When NiHfGe (F-43m, no. 216) is calculated with r2SCAN+rVV10, the unit cell volume is 194.4 Å³, the number of formula units Z is 4 and the volume per atom is 16.20 Å³.

When CaHfO3 (Imma) is calculated with r2SCAN meta-GGA, the cell volume V (Z = 4) is 257.4 Å³.

We ran optPBE-vdW on Cu4NiIr (P4/mmm, no. 123) and found that its cell volume V (6 atoms) is 74.85 Å³.

When InPdPt (C2/m, no. 12) is calculated with DFT (PBEsol), the unit cell volume (Z = 4) is 195.4 Å³ and the volume per atom is 16.29 Å³.

We ran PET-MAD-S 1.6 (machine-learned potential) on InP (Cmc21) and found that its unit cell volume (8 atoms) is 205.7 Å³.

When ZnMg3Cd4O8 (P1, no. 1) is calculated with r2SCAN meta-GGA, the conventional cell volume is 222.6 Å³ and the number of formula units Z is 1.

We ran r2SCAN meta-GGA on Mn5Sb2O12 (I41/acd, no. 142) and found that its volume of the unit cell is 1727 Å³ and its number of formula units Z is 8.

When Pd3Zr (Pm-3m, no. 221) is calculated with optB88-vdW, the cell volume is 65.26 Å³, the number of formula units Z is 1 and the volume per atom is 16.31 Å³.

We ran PW91 on AgAuInSb (P3m1, no. 156) and found that its cell volume is 94.92 Å³ and its number of atoms in the cell is 4.

When La3ZnN2 (P63/mmc) is calculated with r2SCAN meta-GGA, the volume of the conventional unit cell is 265.1 Å³ and the number of atoms in the cell is 12.

When Zr3AsSe3 (Pm-3m, no. 221) is calculated with r2SCAN meta-GGA, the unit cell volume is 158.3 Å³ and the number of atoms in the cell is 7.

We ran PET-OMat-S (machine-learned potential) on quartz (SiO2) (P3221, no. 154) and found that its conventional cell volume is 119.6 Å³ and its number of atoms in the cell is 9.

We ran PET-OMat-S (machine-learned potential) on AuTe2I (Pmma) and found that its conventional cell volume (Z = 2) is 257.9 Å³ and its volume per atom is 32.24 Å³.

When RuAuLaO4 (Pmc21, no. 26) is calculated with r2SCAN meta-GGA, the unit cell volume (Z = 2) is 204.1 Å³.

We ran HISS on ScZnGaAl (Pmmm) and found that its cell volume is 66.76 Å³ and its number of atoms in the cell is 4.

We ran r2SCAN meta-GGA on MgYLa2C (P4/mmm, no. 123) and found that its volume of the conventional unit cell is 141.5 Å³ and its number of atoms in the cell is 5.